Y3BiO7 [P-1], Cl on O's site, site 2i at 0.07 0.65 0.62 by r²SCAN with HSE06 band edges (remark: further charges may be stable) -> zero-phonon energy for hole capture at a centre of charge -1 1.80 eV, reorganization energy for hole capture by the q = -1 defect 0.72 eV, average phonon energy ⟨ħω⟩ for hole trapping at a defect of charge -1 48 meV, lower bound on the HR factor for hole capture at charge -1 14.9, classical barrier for nonradiative hole capture in charge state -1 0.41 eV, luminescence peak if a centre of charge -1 captures a hole radiatively 1.08 eV
Na$_3$SbO$_3$ [No. 217], O vacancy by r²SCAN with HSE06 band edges (remark: further charges may be stable) -> ZPL position for electron capture by a center of charge +1 2.24 eV, relaxation energy for electron capture in charge state +1 0.54 eV, mean phonon energy of the q → q − 1 electron-capture transition with q = +1 53 meV, Huang–Rhys factor S (lower bound, electron capture, q = +1) 10.2, classical energy barrier to non-radiative electron capture by the defect in charge state +1 1.36 eV, emission peak energy for radiative electron capture in charge state +1 1.71 eV
cubic yttrium sesquioxide [No. 206], Cl substituting for O by hybrid DFT (HSE06) (remark: further charges may be stable) -> zero-phonon energy for hole capture at a centre of charge 0 4.87 eV, reorganization energy for hole capture by the q = 0 defect 1.20 eV, average phonon energy ⟨ħω⟩ for hole trapping at a defect of charge 0 52 meV, lower bound on the HR factor for hole capture at charge 0 23.2, classical barrier for nonradiative hole capture in charge state 0 2.82 eV, luminescence peak if a centre of charge 0 captures a hole radiatively 3.68 eV
ordered Hg$_{0.5}$Zn$_{0.5}$Se [No. 122], Se-on-Hg antisite defect by r²SCAN+rVV10 with HSE06 band edges (remark: further charges may be stable) -> ZPL position for electron capture by a center of charge +1 0.71 eV, relaxation energy for electron capture in charge state +1 0.43 eV, mean phonon energy of the q → q − 1 electron-capture transition with q = +1 19 meV, Huang–Rhys factor S (lower bound, electron capture, q = +1) 22.4, classical energy barrier to non-radiative electron capture by the defect in charge state +1 0.05 eV
Sn3GeO8 [Immm], interstitial O by r²SCAN with HSE06 band edges -> ZPL position for electron capture by a center of charge +1 2.07 eV, relaxation energy for electron capture in charge state +1 1.02 eV, mean phonon energy of the q → q − 1 electron-capture transition with q = +1 80 meV, Huang–Rhys factor S (lower bound, electron capture, q = +1) 12.8, classical energy barrier to non-radiative electron capture by the defect in charge state +1 0.27 eV, emission peak energy for radiative electron capture in charge state +1 1.05 eV
h-boron nitride, N-on-B antisite defect by r²SCAN+rVV10 with HSE06 band edges (remark: further charges may be stable) -> ZPL position for electron capture by a center of charge +1 3.63 eV, relaxation energy for electron capture in charge state +1 0.93 eV, mean phonon energy of the q → q − 1 electron-capture transition with q = +1 85 meV, Huang–Rhys factor S (lower bound, electron capture, q = +1) 11.0, classical energy barrier to non-radiative electron capture by the defect in charge state +1 1.96 eV, emission peak energy for radiative electron capture in charge state +1 2.70 eV
BeSnAsP [No. 24], Cr substituting for Sn by r²SCAN with HSE06 band edges (remark: further charges may be stable) -> ZPL position for electron capture by a center of charge 0 0.70 eV, relaxation energy for electron capture in charge state 0 0.22 eV, mean phonon energy of the q → q − 1 electron-capture transition with q = 0 36 meV, Huang–Rhys factor S (lower bound, electron capture, q = 0) 6.0, classical energy barrier to non-radiative electron capture by the defect in charge state 0 0.28 eV, emission peak energy for radiative electron capture in charge state 0 0.49 eV
Li$_2$HfO$_3$ (lithium metahafnate) [No. 15], interstitial O by r²SCAN with HSE06 band edges -> ZPL position for electron capture by a center of charge -1 2.55 eV, relaxation energy for electron capture in charge state -1 1.76 eV, mean phonon energy of the q → q − 1 electron-capture transition with q = -1 68 meV
RbGaCr$_2$O$_8$ [No. 12], Ba substituting for Rb by r²SCAN with HSE06 band edges (remark: further charges may be stable) -> zero-phonon energy for hole capture at a centre of charge 0 2.57 eV, reorganization energy for hole capture by the q = 0 defect 0.79 eV, average phonon energy ⟨ħω⟩ for hole trapping at a defect of charge 0 90 meV, lower bound on the HR factor for hole capture at charge 0 8.8, classical barrier for nonradiative hole capture in charge state 0 1.00 eV, luminescence peak if a centre of charge 0 captures a hole radiatively 1.78 eV
Bi$_2$Se$_2$S [No. 62], S-on-Bi antisite defect, site 4c at 0.01 0.25 0.17 by r²SCAN+rVV10 with HSE06 band edges -> zero-phonon energy for hole capture at a centre of charge 0 1.00 eV, reorganization energy for hole capture by the q = 0 defect 0.73 eV
Nb$_2$Pd$_3$Se$_8$ [No. 55], F substituting for Se, site 4h at 0.07 0.38 0.5 by r²SCAN with HSE06 band edges -> zero-phonon energy for hole capture at a centre of charge 0 0.67 eV, reorganization energy for hole capture by the q = 0 defect 0.12 eV, average phonon energy ⟨ħω⟩ for hole trapping at a defect of charge 0 22 meV, lower bound on the HR factor for hole capture at charge 0 5.5, classical barrier for nonradiative hole capture in charge state 0 0.60 eV, luminescence peak if a centre of charge 0 captures a hole radiatively 0.54 eV
BiRhSe [No. 198], Rh vacancy by r²SCAN with HSE06 band edges (remark: further charges may be stable) -> ZPL position for electron capture by a center of charge 0 0.37 eV, relaxation energy for electron capture in charge state 0 0.04 eV, emission peak energy for radiative electron capture in charge state 0 0.33 eV, 300 K emission peak width (FWHM) for capture of a CBM electron by the 0 charge state 0.11 eV
BaP$_{10}$ [No. 36], P vacancy, site 4a at 0 0.45 0.94 by r²SCAN with HSE06 band edges (remark: further charges may be stable) -> ZPL position for electron capture by a center of charge 0 1.17 eV, classical energy barrier to non-radiative electron capture by the defect in charge state 0 0.01 eV
TiGe2O6 [C2/c], O vacancy, site 8f at 0.13 0.52 0.44 by r²SCAN with HSE06 band edges -> zero-phonon energy for hole capture at a centre of charge -1 4.53 eV, reorganization energy for hole capture by the q = -1 defect 0.63 eV, average phonon energy ⟨ħω⟩ for hole trapping at a defect of charge -1 67 meV, classical barrier for nonradiative hole capture in charge state -1 6.07 eV, luminescence peak if a centre of charge -1 captures a hole radiatively 3.91 eV, emission FWHM at 300 K for hole capture in charge state -1 0.52 eV
ordered CdTe$_{0.5}$Se$_{0.5}$ [No. 122], interstitial Se by r²SCAN+rVV10 with HSE06 band edges (remark: further charges may be stable) -> ZPL position for electron capture by a center of charge +2 1.21 eV, relaxation energy for electron capture in charge state +2 0.60 eV, emission peak energy for radiative electron capture in charge state +2 0.60 eV, 300 K emission peak width (FWHM) for capture of a CBM electron by the +2 charge state 0.42 eV
ordered Mg$_{0.5}$Hg$_{0.25}$Cd$_{0.25}$Se [No. 121], Li substituting for Hg by r²SCAN+rVV10 with HSE06 band edges (remark: further charges may be stable) -> ZPL position for electron capture by a center of charge 0 1.60 eV, relaxation energy for electron capture in charge state 0 0.64 eV, mean phonon energy of the q → q − 1 electron-capture transition with q = 0 23 meV, Huang–Rhys factor S (lower bound, electron capture, q = 0) 27.4, classical energy barrier to non-radiative electron capture by the defect in charge state 0 0.36 eV, emission peak energy for radiative electron capture in charge state 0 0.97 eV
C$_{16}$H$_{13}$ClO$_2$S [No. 2], N substituting for O, site 2i at 0.16 0.33 0.49 by r²SCAN+rVV10 with HSE06 band edges (remark: further charges may be stable) -> ZPL position for electron capture by a center of charge 0 1.98 eV, relaxation energy for electron capture in charge state 0 0.27 eV, mean phonon energy of the q → q − 1 electron-capture transition with q = 0 127 meV, emission peak energy for radiative electron capture in charge state 0 1.71 eV, 300 K emission peak width (FWHM) for capture of a CBM electron by the 0 charge state 0.44 eV
Al4Sb3As [P-43m], O on Sb's site by r²SCAN+rVV10 with HSE06 band edges (remark: further charges may be stable) -> zero-phonon energy for hole capture at a centre of charge 0 0.71 eV, reorganization energy for hole capture by the q = 0 defect 0.51 eV, average phonon energy ⟨ħω⟩ for hole trapping at a defect of charge 0 25 meV, lower bound on the HR factor for hole capture at charge 0 20.1, classical barrier for nonradiative hole capture in charge state 0 0.02 eV
YNbO$_4$ (yttrium orthoniobate) [No. 12], O vacancy, site 4i at 0.13 0 0.97 by r²SCAN with HSE06 band edges (remark: further charges may be stable; By its imaginary polar vibration the perfect crystal would distort at 0 K, and these numbers are for the undistorted form) -> zero-phonon energy for hole capture at a centre of charge +1 4.05 eV, reorganization energy for hole capture by the q = +1 defect 1.61 eV, average phonon energy ⟨ħω⟩ for hole trapping at a defect of charge +1 50 meV, lower bound on the HR factor for hole capture at charge +1 32.6, luminescence peak if a centre of charge +1 captures a hole radiatively 2.43 eV
BaS$_2$ (barium disulfide) [No. 15], Br substituting for S by r²SCAN+rVV10 with HSE06 band edges -> zero-phonon energy for hole capture at a centre of charge 0 1.53 eV, reorganization energy for hole capture by the q = 0 defect 1.05 eV, average phonon energy ⟨ħω⟩ for hole trapping at a defect of charge 0 11 meV, lower bound on the HR factor for hole capture at charge 0 91.8, classical barrier for nonradiative hole capture in charge state 0 0.05 eV
zinc orthosilicate phase II, interstitial Zn by r²SCAN with HSE06 band edges (remark: further charges may be stable) -> zero-phonon energy for hole capture at a centre of charge +1 3.84 eV, reorganization energy for hole capture by the q = +1 defect 1.18 eV, average phonon energy ⟨ħω⟩ for hole trapping at a defect of charge +1 56 meV, lower bound on the HR factor for hole capture at charge +1 21.0, luminescence peak if a centre of charge +1 captures a hole radiatively 2.66 eV
Ta3SBr7 [Cm], Te on Br's site, site 2a at 0.44 0 0.27 by r²SCAN+rVV10 with HSE06 band edges -> zero-phonon energy for hole capture at a centre of charge -1 0.93 eV, reorganization energy for hole capture by the q = -1 defect 0.19 eV, average phonon energy ⟨ħω⟩ for hole trapping at a defect of charge -1 26 meV, lower bound on the HR factor for hole capture at charge -1 7.2, classical barrier for nonradiative hole capture in charge state -1 0.72 eV, luminescence peak if a centre of charge -1 captures a hole radiatively 0.74 eV
Tb$_3$CuSnS$_7$ [No. 173], S vacancy, site 6c at 0.08 0.56 0.26 by r²SCAN with HSE06 band edges (remark: further charges may be stable) -> ZPL position for electron capture by a center of charge +2 1.52 eV, classical energy barrier to non-radiative electron capture by the defect in charge state +2 0.02 eV
Y2(CN2)3 [R-3c], Ca on Y's site by r²SCAN with HSE06 band edges (remark: further charges may be stable) -> ZPL position for electron capture by a center of charge 0 4.00 eV, relaxation energy for electron capture in charge state 0 0.80 eV, mean phonon energy of the q → q − 1 electron-capture transition with q = 0 58 meV, Huang–Rhys factor S (lower bound, electron capture, q = 0) 13.7, classical energy barrier to non-radiative electron capture by the defect in charge state 0 3.24 eV, emission peak energy for radiative electron capture in charge state 0 3.21 eV
ordered Mg$_{0.5}$Zn$_{0.5}$Se [No. 156], interstitial Se by r²SCAN+rVV10 with HSE06 band edges -> ZPL position for electron capture by a center of charge +1 2.22 eV, relaxation energy for electron capture in charge state +1 0.33 eV, mean phonon energy of the q → q − 1 electron-capture transition with q = +1 25 meV, Huang–Rhys factor S (lower bound, electron capture, q = +1) 13.2, classical energy barrier to non-radiative electron capture by the defect in charge state +1 2.65 eV, emission peak energy for radiative electron capture in charge state +1 1.88 eV
chalcopyrite silver indium ditelluride, F substituting for Te by r²SCAN+rVV10 with HSE06 band edges -> ZPL position for electron capture by a center of charge 0 0.56 eV, relaxation energy for electron capture in charge state 0 0.74 eV, mean phonon energy of the q → q − 1 electron-capture transition with q = 0 13 meV, Huang–Rhys factor S (lower bound, electron capture, q = 0) 57.3, classical energy barrier to non-radiative electron capture by the defect in charge state 0 0.01 eV
double perovskite La$_2$MgPtO$_6$, O vacancy, site 4e at 0.34 0.21 0.04 by r²SCAN with HSE06 band edges (remark: further charges may be stable) -> ZPL position for electron capture by a center of charge +1 2.75 eV, relaxation energy for electron capture in charge state +1 0.93 eV, mean phonon energy of the q → q − 1 electron-capture transition with q = +1 46 meV, Huang–Rhys factor S (lower bound, electron capture, q = +1) 20.2, classical energy barrier to non-radiative electron capture by the defect in charge state +1 0.88 eV, emission peak energy for radiative electron capture in charge state +1 1.82 eV
Si$_2$ON$_2$ (disilicon dinitride oxide) [No. 36], Ru substituting for Si by hybrid DFT (HSE06) -> zero-phonon energy for hole capture at a centre of charge -1 3.53 eV, reorganization energy for hole capture by the q = -1 defect 1.16 eV, average phonon energy ⟨ħω⟩ for hole trapping at a defect of charge -1 80 meV, lower bound on the HR factor for hole capture at charge -1 14.5, classical barrier for nonradiative hole capture in charge state -1 1.22 eV, luminescence peak if a centre of charge -1 captures a hole radiatively 2.37 eV
InAlSb2 [P-4m2], Cr on In's site by r²SCAN+rVV10 with HSE06 band edges -> ZPL position for electron capture by a center of charge 0 0.73 eV, relaxation energy for electron capture in charge state 0 0.10 eV, emission peak energy for radiative electron capture in charge state 0 0.63 eV, 300 K emission peak width (FWHM) for capture of a CBM electron by the 0 charge state 0.17 eV
BaGeSi$_3$O$_9$ [No. 188], interstitial O by r²SCAN with HSE06 band edges (remark: further charges may be stable) -> ZPL position for electron capture by a center of charge -1 3.21 eV, relaxation energy for electron capture in charge state -1 2.25 eV
K$_8$At$_5$Br$_3$ [No. 166], interstitial H by r²SCAN+rVV10 with HSE06 band edges -> ZPL position for electron capture by a center of charge +1 2.07 eV, relaxation energy for electron capture in charge state +1 1.91 eV
LiCuCO$_3$ [No. 14], Mg substituting for Li by r²SCAN with HSE06 band edges -> zero-phonon energy for hole capture at a centre of charge -1 2.18 eV